Calculated properties

MnAlGe (manganese aluminum germanide) [Cm] was studied in r2SCAN, where its ρ × λ (worst axis) equals 41.7 ×10⁻¹⁶ Ω m².
MgTaVO6 [P42nm] was studied in r2SCAN, where its calculated smallest direct gap equals 1.34 eV and its calculated Eg (with SOC) equals 1.33 eV.
C6H18Cr2N12 [R-3] (+1.6% uniaxial strain along [1-100]) was studied in vdW-DF-C09, where its largest local magnetic moment (spin contribution) equals 2.853 μ_B.
spinel-type potassium tetracyanomercurate was studied in r²SCAN+rVV10, where its orientation-averaged shear modulus G equals 2.02 GPa, its isotropic modulus of elasticity E equals 5.86 GPa, its ν_iso equals 0.448, its single-crystal elastic constant C11 equals 23.2 GPa, its single-crystal elastic constant C12 equals 16.7 GPa and its single-crystal elastic constant C13 equals 16.7 GPa.
Within GW (G0W0 from HSE06), As4CdGeIn2 [I-42m] is found to have a calculated smallest direct gap of 0.55 eV, a Z_VBM of 0.75, a renormalisation factor Z at the conduction-band minimum of 0.77, a calculated Eg (with SOC) of 0.48 eV and a calculated smallest same-k valence-to-conduction gap with SOC of 0.48 eV.
Within r2SCAN, HfCuAu [I4mm] is found to have a modulus of the copper nuclear quadrupole coupling e²Qq/h of 7.50 MHz and a highest-frequency Cu NQR line of 3.75 MHz.
Within r²SCAN+DMFT at 600 K with a fixed double counting, full-Heusler Cu2MnSn is found to have a magnetic-ion share of the DMFT DOS at the gap edge where that share is smaller (0 if gapless or if a wide band sets the gap) of 0.00 % and a mean persistent Mn moment (DMFT) of 3.53 μ_B.
Within r²SCAN with HSE06 band edges, NbPt2 on SiGe(110) (remark: this method failed its lab check) is found to have a Schottky barrier height for electrons of 0.80 eV and a Schottky barrier height for holes of 0.24 eV.